DFT (r2SCAN) gives amorphous B0.33Si0.31Ca0.27Al0.09O1.52 (remark: a learned potential made the glass) an εs of 6.440.
optB86b-vdW predicts that tetragonal Mn4NiTa5 (space group No. 123) (+3% biaxial strain parallel to (001)) has a computed VBM–CBM gap of 0.0 eV.
r2SCAN+rVV10 predicts that orthorhombic GeLi2Te4Tl2 (space group No. 42) has a Ge–Te nearest-neighbor distance of 2.60 Å, a Li–Te nearest-neighbor distance of 2.72 Å and a Li–Tl nearest-neighbor distance of 3.49 Å.
DD-RSH-CAM predicts that F on Se's site in PdSe2 (space group P21/c) has a (-1/0) charge transition level above the VBM of 0.66 eV and a (-1/0) charge transition level below the CBM of 0.41 eV.
r2SCAN+U gives rhombohedral AlF6Fe (space group No. 148) (for T = 600 K) a median free path of the heat carriers of 6.6 nm, a median heat-carrier speed of 3.1 km/s and a median τph (heat carriers) of 2.0 ps.
r2SCAN, Reuss's bound at 300 K gives orthorhombic AlB3CoHO8 (space group No. 42) a r2SCAN Reuss-averaged bulk modulus at room temperature of 242.1 GPa.
DFT (r2SCAN) predicts that rhombohedral Ag2InRhSc4 (space group No. 166) has a free-carrier plasma frequency of 3.89 eV, an rms electron group velocity at EF of 4.20 ×10⁵ m/s, a bulk resistivity × electron mean free path of 14.3 ×10⁻¹⁶ Ω m², a plasma frequency along the direction where it is lowest of 3.51 eV, a ħω_p (max) of 4.07 eV and a product of resistivity and electron mean free path along the most favourable axis of 13.1 ×10⁻¹⁶ Ω m².
DD-RSH-CAM gives the Nb_Ti defect in cubic Tm2Ti2O7 (thulium dititanate) (space group No. 227) (remark: 4f levels left out) a (0/+1) charge transition level above the VBM of 4.15 eV and a (0/+1) charge transition level below the CBM of 1.30 eV.
DFT (r2SCAN) predicts that Sr3Rh7Sn2 (space group R-3m) has an electronic density of states N(EF) with SO coupling of 0.82 per eV per atom.
DFT (r2SCAN) predicts that the 99Ru Mössbauer spectrum of ThRuGa2 (space group P21/m) has a Ru isomer shift relative to Ru metal of -0.29 mm/s, a nuclear quadrupole coupling constant of ruthenium of 1.36 mm/s, a Vzz(Ru) of 17.6 ×10²¹ V/m² and an asymmetry parameter of the electric field gradient at Ru of 0.10.
MS1 predicts that tetragonal NaNbRb2Se4 (space group No. 121) has a mean atomic volume of 33 Å3/atom.
DFT (r2SCAN) gives the (0001) surface of Ba3(BO3)As (space group P63/mmc) (ending in half a plane of As over Ba) an outward displacement of the outermost As atoms relative to the slab centre of -0.34 Å.
optB88-vdW gives Sr4SeSBr4 (space group C2/m) a conduction-band effective mass of 0.30 m_e.
r2SCAN + SOC gives monoclinic GeRb3S3 (space group No. 12) a hole-band spin splitting of 0.00 meV, a valence-band spin-splitting coefficient α of 0.00 eV Å, a spin-orbit-induced spin splitting in the conduction band of 0.00 meV and a spin-splitting parameter α of the conduction band of 0.00 eV Å.
DFT (r2SCAN) gives tetragonal Ga4ScTa2 (space group No. 139) (remark: metallic, and in good metals electrons carry most of the heat) a Wiedemann–Franz estimate of κe at room temperature of 24 W m⁻¹ K⁻¹, a Pugh's ratio B/G of 1.72, a vl of 5.08 km/s, a shear-wave speed cs of 2.90 km/s, a Debye sound velocity vD of 3.23 km/s, a θD of 373 K and an amorphous limit of the lattice thermal conductivity of 0.91 W m⁻¹ K⁻¹.
rev-vdW-DF2 predicts that the neutral V_Ca defect in tetragonal Au2CaSi2 (space group No. 139) (25-atom supercell) has an electronic DOS in a window of about ±0.4 eV centered on the Fermi energy of 0.362 states/eV per atom.
vdW-DF-C09 predicts that trigonal BaIrO6Si (space group No. 149) (uniaxially strained by -2% along [11-20]) has an electronic DOS in a window of about ±0.2 eV centered on the Fermi energy of 0.665 states/eV per atom, a spin polarization P close to the Fermi level of 28.54 % and a highest spin magnetic moment among all atomic sites of 0.600 Bohr magnetons.
DFT (r2SCAN) gives orthorhombic ClF2PbRb (space group No. 63) a conduction-band effective mass of 1.20 m_e.
r2SCAN+rVV10 predicts that Cu(111) on top of YB6(111) has an interfacial work of separation of 2.15 J m-2, an effective work of adhesion min(W_sep, 2γ_metal) of 2.15 J m-2, a contact angle of 81 deg and a metal–substrate distance of 1.75 Å.
r2SCAN+rVV10 gives rhombohedral La2PTe (space group No. 160) a width of the photon-energy range with hyperbolic dispersion of 0.42 eV and an average interband ε₂ between 800 and 2500 nm of 5.6.
hybrid DFT (HSE06) gives cubic AgAt (silver astatide) (space group No. 216) a computed VBM–CBM gap of 1.4 eV.
r2SCAN+rVV10 predicts that BaLaAgS3 (space group Pnma) has a 1D u_rms(Ag) at 0 K of 0.045 Å, a 1D u_rms(Ba) at 0 K of 0.042 Å, a 1D u_rms(La) at 0 K of 0.036 Å and a 1D u_rms(S) at 0 K of 0.053 Å.
r2SCAN+rVV10 predicts that Cs2GeS4 (space group C2/m) has an elastic stiffness constant C11 of 38.8 GPa, an elastic stiffness constant C12 of 8.4 GPa, an elastic stiffness constant C13 of 12.9 GPa, an elastic stiffness constant C22 of 34.5 GPa, an elastic stiffness constant C23 of 8.1 GPa and an elastic stiffness constant C33 of 35.4 GPa.
DFT (r2SCAN) predicts that Ti2MnRh3 (space group Cmmm) has a G of 65.0 GPa, a modulus of elasticity of 176 GPa, a negative ratio of transverse to axial strain of 0.35, a density of 8.79 g/cc, a hydrostatic bulk modulus of 195 GPa and a universal anisotropy index (5G_V/GR + KV/KR − 6) of 1.5.
DFT (r2SCAN) gives triclinic Al2BaGeS6 (space group No. 1) a mean phonon frequency ⟨ω⟩ for Ba atoms of 53 1/cm, a mean phonon frequency ⟨ω⟩ for Al atoms of 337 1/cm, a mean phonon frequency ⟨ω⟩ for Ge atoms of 214 1/cm and a mean phonon frequency ⟨ω⟩ for S atoms of 248 1/cm.
hybrid DFT (HSE06) gives trigonal S7SeW3Zr (space group No. 156) a computed VBM–CBM gap of 0.0 eV.
DFT (r2SCAN) gives TaNiIr (space group P63/mmc) an unscreened Drude plasma frequency ħω_p of 2.97 eV, a lowest of the three principal unscreened plasma energies of 2.54 eV, a lowest bulk plasmon energy of 10.95 eV, an αs (opaque sample) of 46 %, a visible transmittance T_vis at a film thickness of 10 nm of 26 % and a width of the photon-energy range with hyperbolic dispersion of 0.00 eV.
DFT (LDA) predicts that TiPtSi (space group F-43m) (at 4 GPa) has a mean atomic volume of 16 Å3/atom.
DFT (r2SCAN) gives monoclinic ordered LiIn0.5Al0.5SeS (space group No. 5) a min. optical phonon freq. at Γ (imag. as negative) of 82.37 1/cm.
hybrid DFT (HSE06) gives the B_i defect in amorphous Si3N4 (arithmetic mean over sites) (remark: this method failed its lab check in oxides; a learned potential made the glass) a (+2/+3) charge transition level above the VBM of 1.18 eV, a (+2/+3) charge transition level below the CBM of 3.03 eV, a (+1/+2) charge transition level above the VBM of 0.50 eV, a (+1/+2) charge transition level below the CBM of 3.71 eV, a (+1/+3) charge transition level above the VBM of 0.84 eV and a (+1/+3) charge transition level below the CBM of 3.37 eV.
PBEsol+U predicts that bilayer ruthenate Ca3Ru2O7 has an elastic stiffness constant C44 of 70.2 GPa, an elastic stiffness constant C55 of 59.0 GPa, an elastic stiffness constant C66 of 97.8 GPa, an elastic stiffness constant C15 of 8.1 GPa, an elastic stiffness constant C25 of 2.2 GPa and an elastic stiffness constant C35 of -2.1 GPa.
HSE06 + SOC gives orthorhombic WAlB (tungsten aluminium boride) (space group No. 63) an intrinsic a-axis conductivity normalised by the relaxation time τ at room temperature of 360 ×10¹⁸ per Ω m s, an intrinsic a-axis conductivity normalised by the relaxation time τ at 600 K of 370 ×10¹⁸ per Ω m s, an intrinsic a-axis conductivity normalised by the relaxation time τ at 900 K of 380 ×10¹⁸ per Ω m s, a σb/τ (undoped, 300 K) of 74 ×10¹⁸ per Ω m s, a σb/τ (undoped, 600 K) of 75 ×10¹⁸ per Ω m s and a σb/τ (undoped, 900 K) of 76 ×10¹⁸ per Ω m s.